{"formula": "Cu₂PtRh", "sg": "P4/mmm", "xc": "r2SCAN+SOC", "density of states within about 0.4 eV of the Fermi level [states/eV per atom]": 1.275}
{"formula": "Hf3ZrTi2Ag6", "sg": "Cmm2", "xc": "PBEsol", "density of states within about 0.4 eV of the Fermi level [states/eV per atom]": 0.559, "shear modulus (Hill average) [GPa]": 57.35, "Young's modulus (Hill average) [GPa]": 150.0, "highest zone-centre vibration of the computed cell [cm⁻¹]": 239.4, "energy of mixing from HfZrAg2 and HfTiAg2 in the P4mm structure [meV/atom]": 7.910, "Poisson's ratio (Hill average)": 0.308}